Calculated properties

Rb2Ac2PaS6 (space group C2/m)
functional: r2SCAN+rVV10
m_h* (3° from a): 44 m_e

AgBiPtS3 (space group P212121)
functional: DFT (r2SCAN)
m_h* along b: 0.87 m_e
m*_h,∥c: 1.1 m_e
hole effective mass along the a axis: 4.3 m_e

monoclinic SnMo(PO4)2 (space group C2/m)
functional: r2SCAN+U
hole effective mass at 11 degrees from the crystallographic c direction: 2.2 m_e
m_h* along b: 3.8 m_e
effective hole mass along a direction tilted 11° from the normal to the b–c plane: 4.9 m_e

triclinic NiGa(BO3)2 (space group P-1)
functional: r2SCAN+U
effective mass of holes at 11° to the b-axis: 2.0 m_e
hole effective mass at 10 degrees from the crystallographic c direction: 3.0 m_e
effective hole mass along a direction tilted 2° from the normal to the b–c plane: 6.7 m_e

triclinic C8H10BrNO (space group P-1)
functional: r2SCAN+rVV10
effective mass of holes at 6° to the b-axis: 6.4 m_e
effective hole mass along a direction tilted 11° from the normal to the b–c plane: 28 m_e

rhombohedral Li2ZnSnF6 (space group R3)
functional: DFT (r2SCAN)
m_h (∥ ab): 2.4 m_e
m*_h,∥c: 2.9 m_e

trigonal KSbTeO6 (space group P312)
functional: DFT (r2SCAN)
m_h (∥ ab): 8.0 m_e
m*_h,∥c: 19 m_e

monoclinic Fr3GeS3 (space group C2/m)
functional: r2SCAN+rVV10
m_h* along b: 1.2 m_e
hole effective mass at 3° from the normal to the ab plane: 1.3 m_e
m_h* (3° from a): 2.2 m_e

orthorhombic KSr3Br7 (space group Cmcm)
functional: r2SCAN+rVV10
m_h* along b: 0.55 m_e
m*_h,∥c: 4.7 m_e
hole effective mass along the a axis: 5.5 m_e

HfSn(PO4)2 (space group C2/m)
functional: DFT (r2SCAN)
hole effective mass at 15 degrees from the crystallographic c direction: 0.99 m_e
m_h* along b: 2.6 m_e
effective hole mass along a direction tilted 15° from the normal to the b–c plane: 3.5 m_e

YbO2 (space group C2/m)
functional: DFT (r2SCAN)
m_h* along b: 8.1 m_e
hole effective mass along the a axis: 9.8 m_e

monoclinic Rb3La2ErSe6 (space group C2/m)
functional: r2SCAN+rVV10
hole effective mass along the a axis: 0.73 m_e
m_h* along b: 0.74 m_e
m_h* (⊥ ab plane): 3.6 m_e

triclinic C12H17FN2O3 (space group P-1)
functional: r2SCAN+rVV10
effective hole mass along a direction tilted 28° from the normal to the b–c plane: 4.4 m_e
m*_h (∥ [110]): 7.0 m_e

monoclinic Rb4Tc6S13 (space group C2/c)
functional: DFT (r2SCAN)
hole mass along an axis tilted 7° from [10−1]: 1.1 m_e
effective hole mass along a direction tilted 25° from the normal to the b–c plane: 6.2 m_e
m_h* along b: 6.7 m_e

NdYCrN4 (space group P21/m)
functional: DFT (r2SCAN)
m_h* along b: 0.69 m_e
m_h* (7° from a): 3.5 m_e
hole effective mass at 7° from the normal to the ab plane: 5.3 m_e

Cs2Co3(N3)8 (space group P21/c)
functional: DFT (r2SCAN)
m_h* along b: 20 m_e